First-principles data

Mg2MnSbN in P4/mmm, transition: Néel
functional: r2SCAN linear response, Monte Carlo
AFM transition temperature T_N from linear-response J_ij: 296 K

CsZrI2F5 in P2/m, No. 10
functional: DFT-HSE06
computed smallest direct band-gap energy E_g,dir: 2.55 eV

Eu2SBr2 in P-3m1, No. 164
functional: r2SCAN+rVV10
enthalpy of formation: -2.34 eV atom⁻¹

rubidium sodium manganese oxide RbNaMn2O4 in Pmmn, No. 59
functional: r2SCAN+rVV10
magnetization M: 0.00 μB per atom

cesium manganese phosphide CsMn2P2 in I4/mmm, No. 139, (101) surface plane, d_slab = 11.1 Å
functional: DFT (LDA)
remark: doubtful: it includes the strain energy of another functional's geometry
surface energy: 1.12 J m⁻²

strontium calcium nickel carbide Sr2Ca2Ni3C5 in C2/m, No. 12
functional: DFT-r2SCAN
magnetization M: 0.00 μB per atom

GaBr2O4(ClO2) in P1, No. 1, gap: HSE06, wavelength: 589, thickness: 500
functional: DFT-r2SCAN
computed Kane energy at the minimum direct band gap: 0.03 eV

NaCuNiF6 in P21
functional: r2SCAN+U
theoretical density: 4.09 g/cm3
E_compound − E_competing phases: 45 meV per atom
density of states at the Fermi energy: 0.16 per eV per atom

magnesium hafnium aluminum boride Mg4HfAl3B4 in P3m1, No. 156
functional: DFT-r2SCAN
E_compound − E_competing phases: 70 meV per atom
density of states at the Fermi energy: 0.28 per eV per atom

Cr2AsO6 in P4_2/mnm, No. 136
functional: DFT-r2SCAN
maximum local moment m_max: 2.10 μB
saturation magnetization: 0.69 T
unsigned degree of spin polarisation at E_F: 100 %
magnetic energy difference ΔE = E_other − E_FM (lowest-energy other order): 18 meV per magnetic atom

Hf3Ti3Mo2N4 in C2
functional: DFT-PBEsol
density of states N(E) averaged over approximately E_F ± 0.4 eV: 0.581 states/eV per atom
ΔH_mix relative to Ti3MoN2 (Imm2) and Hf3MoN2 (Imm2): 12.52 meV per atom

BAsF6 in R-3, No. 148
functional: DFT-r2SCAN
theoretical density: 4.01 g/cm3
E_compound − E_competing phases: 552 meV per atom
cohesive energy E_c: 3.87 eV atom⁻¹